## RbBiIF3 in C2/m
DFT (r2SCAN) results
heat of formation: -2.31 eV atom⁻¹

## HfTe4 in P4/mcc
r²SCAN+rVV10 results
magnetic moment: 0.00 μB/atom

## BaLaAu2Sn2 in No. 164
MACE-MPA-0 (machine-learned potential) results
heat of formation: -0.79 eV atom⁻¹

## PbTaNO2 in No. 123
DFT (r2SCAN) results
V/N: 13.4 Å³/atom

## Sc2ZrRu3Ge3 in No. 38
DFT (r2SCAN) results
Sc-3d N(E_F) per eV per Sc atom: 0.34
Zr-4d N(E_F) per eV per Zr atom: 0.50
Ru-4d N(E_F) per eV per Ru atom: 0.51
Ge-4s N(E_F) per eV per Ge atom: 0.017
Ge-4p N(E_F) per eV per Ge atom: 0.16

## CaF2 in No. 224
DFT (r2SCAN) results
calculated density: 2.14 g/cm^3
cohesive energy: 5.15 eV atom⁻¹
expt.: CaF2 (Fm-3m): cohesive energy 1548 kJ/mol (298 K, enthalpy of atomization at 25 C); CaF2 (fluorite, Fm-3m): density 3.181 g/cm³ (298 K)

## Zr2Co2Si in C2/c
DFT (r2SCAN) results
DOS at the Fermi level: 0.91 per eV per atom

## rock-salt CdSe
r²SCANh results
magnetic moment: 0.00 μB/atom

## wurtzite ZnO in P63mc, vacancy of Zn next to a vacancy of Zn
hybrid DFT (HSE06) results
remark: the host may rearrange around v_Zn–v_Zn(0)
E_bind for (V_Zn-V_Zn)^{0} from V_Zn^{0} + V_Zn^{0} (positive = bound): 1.48 eV

## 6H hexagonal perovskite Ba3Cr2MoO9
r²SCAN+U results
G: 85.4 GPa
E: 213 GPa
Poisson's coefficient ν: 0.25
calculated density: 6.37 g/cm^3
modulus of hydrostatic compression: 140 GPa
universal anisotropy index (5G_V/G_R + K_V/K_R − 6): 0.04

## CsGa3I8 in No. 12
r²SCAN+rVV10 results
ΔE_hull: 58 meV/atom
cohesive energy: 2.51 eV atom⁻¹
calculated density: 4.16 g/cm^3
formation energy with SOC: -0.702 eV atom⁻¹

## HgO2 in Pa-3
hybrid DFT (HSE06) results
softest optical mode frequency at q = 0 (negative if unstable): 50.80 1/cm

## ScTiCu4In2 in No. 123
PET-OMat-S (machine-learned potential) results
G_H: 45.50 GPa
Hill-averaged Young's modulus: 119.0 GPa
stiffness matrix element C11: 184.6 GPa
stiffness matrix element C12: 35.54 GPa
stiffness matrix element C13: 88.61 GPa
stiffness matrix element C33: 134.9 GPa

## RbCeSe2 in No. 166
r²SCAN+rVV10 results
magnetic moment: 0.00 μB/atom

## Mo/Cd2SeTe(110) interface
DFT (r2SCAN) results
interfacial energy γ: 1.27 J/m²

## RuAl(100) with a BeO(10-10) overlayer
r²SCAN+rVV10 results
remark: this method missed its lab check
film material's bulk static relative permittivity normal to the interface: 6.71
bulk ε_∞,zz of the film material (z along the film normal): 2.95

## BaLaAuSeS2 in Cmcm, N on S's site, in the growth that favours it most
r²SCAN+rVV10 with HSE06 band edges results
remark: further charges may be stable
defect formation energy at the valence band maximum (q = +1): 3.44 eV
defect formation energy at the valence band maximum (q = -1): 4.84 eV

## LiZnAsO4 in No. 146
DFT (r2SCAN) results
heat of formation: -1.77 eV atom⁻¹

## BaV2O6 in No. 55
PET-OMat-S+D3(BJ) (machine-learned potential) results
remark: doubtful: it relaxed to a cell whose proportions differ from the given one's by over 8%
softest optical mode frequency at q = 0 (negative if unstable): 31.82 1/cm

## Pt7AlGe2 (100) surface in No. 139, d_slab = 6.0 Å
N12 results
N(E) within ~0.2 eV of E_F: 0.438 states/eV per atom

## Cu2InGaTe4 in I-42m, (101) surface, ending in Te over Cu
r²SCAN+rVV10 results
vacuum work function: 5.45 eV

## Ti2MnGa in No. 216, double counting: fixed, bands: pbesol, kelvin: 600
PBEsol+DMFT at 600 K with a fixed double counting results
percentage of magnetic-ion-derived states at the poorer edge of the DMFT gap E_g, reported as 0 if E_g is zero or set by a wide band: 0.00 %

## Sr2Mg2Sb3 in No. 12, evaluated at temperature T = 600 K
r²SCAN+rVV10 results
κ_L along a in a single 100 nm grain: 0.83 W m⁻¹ K⁻¹
b-axis lattice thermal conductivity of a single 100 nm grain: 1.1 W m⁻¹ K⁻¹
lattice thermal conductivity along the c axis within a single 100 nm grain: 0.91 W m⁻¹ K⁻¹

## As2SSe2 in No. 166, -2.25% (0001) biaxial strain
rev-vdW-DF2 results
unit-cell parameter a: 3.667 Å
c lattice constant: 28.10 Å
calculated density: 5.172 g/cm^3
average distance from each atom to its closest neighbor: 2.626 Å
minimum first-shell distance around Se: 2.608 Å
longest Se–neighbour distance in the first coordination sphere: 2.608 Å

## In6IrO12 in No. 148
DFT (r2SCAN) results
bulk modulus B: 170 GPa

## Ta2V4FeIr in No. 6, uniaxial [010] strain of -0.5%
DFT (PBEsol) results
V/N: 13.9 Å³/atom

## NaLi2GaSb2 in No. 26
hybrid DFT (HSE06) results
computed VBM–CBM gap: 0.38 eV

## ordered Ga1.5Al0.5O3 in No. 148, Ga-site vacancy (V_Ga), growth environment most conducive to this defect, lattice site 6c (0, 0, 0.32)
r²SCAN with HSE06 band edges results
defect formation energy at the valence band maximum (q = +2): 3.38 eV
defect formation energy at the valence band maximum (q = +1): 4.49 eV
defect formation energy at the valence band maximum (q = -2): 9.05 eV
defect formation energy at the valence band maximum (q = -3): 11.61 eV

## zinc-blende GaAs in No. 216, Ga-site B adjacent to As-site Se (B_Ga–Se_As)
hybrid DFT (HSE06) results
E_bind for (B_Ga-Se_As)^{+} from B_Ga^{0} + Se_As^{+} (positive = bound): -0.24 eV

## Ba3Fe2WO9 in No. 186
r²SCAN+U results
Fe-projected spin moment magnitude from a calculation with spin-orbit coupling: 3.83 μB

## CsPt(SO4)2 in No. 2
hybrid DFT (HSE06) results
maximum absolute local magnetic moment on Pt (atomic-sphere integration): 0.45 μB

## Li2CdSn in No. 225
r²SCAN+rVV10 results
magnetic moment: 0.00 μB/atom